## orthorhombic Pd<sub>2</sub>V<sub>2</sub>GeSi (Pmc2<sub>1</sub>)
PBEsol+DMFT results
highest long-lived on-site d-electron moment in the paramagnetic (PM) phase: 1.222 μ_B
highest instantaneous on-site magnetic moment of the d electrons: 2.270 μ_B
quasiparticle mass enhancement: 2.313

## tetragonal intermetallic PdNi<sub>2</sub>Al (P4/mmm), 7.5 GPa
PBEsol+DMFT results
highest long-lived on-site d-electron moment in the paramagnetic (PM) phase: 0.208 μ_B
highest instantaneous on-site magnetic moment of the d electrons: 1.001 μ_B
quasiparticle mass enhancement: 1.764

## Ni2CuIn (I-4m2), neutral In vacancy, 32-atom cell
PBEsol+DMFT results
highest long-lived on-site d-electron moment in the paramagnetic (PM) phase: 0.208 μ_B
highest instantaneous on-site magnetic moment of the d electrons: 0.990 μ_B

## MgNi2O4 (Cmcm), on the lattice of MgTi2O4
PBEsol+DMFT results
highest long-lived on-site d-electron moment in the paramagnetic (PM) phase: 0.870 μ_B
highest instantaneous on-site magnetic moment of the d electrons: 1.460 μ_B
quasiparticle mass enhancement: 3.424